Bi3FeO7 (P21) by r²SCAN+U => electron effective mass at 7° from the normal to the bc plane 0.97 m_0, electron effective mass along the b axis 2.0 m_0, conduction-band effective mass at 7° from the c axis 2.6 m_0
RbVO<sub>2</sub>(IO<sub>3</sub>)<sub>2</sub> (No. 2) by r²SCAN => effective electron mass at 6° to the a direction 2.5 m_0, electron effective mass at 10° from the b axis 28 m_0
ZnInAlSe<sub>4</sub> (No. 82) by r²SCAN+rVV10 => electron effective mass in the ab plane 0.18 m_0, electron effective mass along the c axis 0.25 m_0
Cs<sub>2</sub>TeF<sub>6</sub> (No. 186) by r²SCAN => electron effective mass in the ab plane 1.7 m_0, electron effective mass along the c axis 1.2 m_0
Sr8P5Cl (I-4) by r²SCAN+rVV10 => electron effective mass in the ab plane 1.5 m_0, electron effective mass along the c axis 0.26 m_0
MgAl2Si6O16 (P1) by r²SCAN => effective electron mass at 5° to the a direction 0.54 m_0, effective electron mass m*<sub>e</sub> (⊥ to that direction) 0.65 m_0
thulium disilicate (Tm<sub>2</sub>Si<sub>2</sub>O<sub>7</sub>) (No. 2) by r²SCAN => electron effective mass along a direction 4° from the reciprocal axis c* 0.48 m_0, effective electron mass at 17° to the a direction 0.53 m_0, conduction-band effective mass 19° off the ac-plane normal 0.54 m_0
Li<sub>4</sub>PtSiO<sub>6</sub> (No. 5) by r²SCAN => electron effective mass at 6° from the normal to the bc plane 5.2 m_0, electron effective mass along the b axis 5.8 m_0, conduction-band effective mass at 6° from the c axis 6.0 m_0
K<sub>2</sub>AgVS<sub>4</sub> (No. 70) by r²SCAN+rVV10 => electron effective mass along the b axis 3.5 m_0, a-axis electron effective mass 4.0 m_0, electron effective mass along the c axis 13 m_0
Rb2Si4O9 (P63/m) by r²SCAN => electron effective mass in the ab plane 0.47 m_0, electron effective mass along the c axis 0.40 m_0
Ba4GaSbO8 (Cmmm) by r²SCAN => a-axis electron effective mass 0.44 m_0, electron effective mass along the b axis 0.45 m_0, electron effective mass along the c axis 0.45 m_0
Al<sub>5</sub>As<sub>3</sub>S<sub>3</sub> (No. 25) by r²SCAN => a-axis electron effective mass 0.22 m_0, electron effective mass along the c axis 0.60 m_0, electron effective mass along the b axis 0.66 m_0
C12H12BIN8Pb (P-1) by r²SCAN+rVV10 => electron effective mass at 17° from [011] 1.9 m_0, electron effective mass at 16° from [01−1] 5.5 m_0, electron effective mass at 12° from the normal to the bc plane 37 m_0
Ba3Sc2F12 (P4/mbm) by r²SCAN => electron effective mass in the ab plane 16 m_0, electron effective mass along the c axis 11 m_0
In<sub>2</sub>WO<sub>6</sub> (No. 19) by r²SCAN => electron effective mass along the c axis 1.1 m_0, electron effective mass along the b axis 3.0 m_0, a-axis electron effective mass 4.0 m_0
Zr<sub>2</sub>Pt<sub>2</sub>GaSb (No. 122) by r²SCAN => electron effective mass in the ab plane 1.1 m_0, electron effective mass along the c axis 1.0 m_0
AgCrHfS<sub>4</sub> (No. 8) by r²SCAN => electron effective mass along the b axis 0.28 m_0, electron effective mass at 8° from the normal to the bc plane 3.6 m_0, conduction-band effective mass at 8° from the c axis 4.2 m_0
CsTlPuSe<sub>3</sub> (No. 11) by r²SCAN+rVV10 => electron effective mass along the b axis 9.5 m_0
LaCuO<sub>3</sub> (No. 40) by r²SCAN => a-axis electron effective mass 1.3 m_0, electron effective mass along the c axis 5.4 m_0, electron effective mass along the b axis 13 m_0
SrPb2MgCl8 (P2/m) by r²SCAN+rVV10 => electron effective mass along the b axis 0.42 m_0, conduction-band effective mass at 11° from the c axis 0.90 m_0, electron effective mass at 11° from the normal to the bc plane 5.7 m_0
Cu<sub>2</sub>HgO<sub>4</sub> (No. 88) by r²SCAN => electron effective mass in the ab plane 1.2 m_0, electron effective mass along the c axis 2.7 m_0
ZnTlSb (No. 62) by r²SCAN+rVV10 => electron effective mass along the c axis 0.14 m_0, electron effective mass along the b axis 0.17 m_0, a-axis electron effective mass 0.32 m_0
MgZnSnSe<sub>4</sub> (No. 82) by r²SCAN+rVV10 => electron effective mass in the ab plane 0.21 m_0, electron effective mass along the c axis 0.26 m_0
AgPd<sub>2</sub>F<sub>11</sub> (No. 72) by r²SCAN+rVV10 => electron effective mass along the c axis 9.2 m_0, electron effective mass along the b axis 13 m_0, a-axis electron effective mass 20 m_0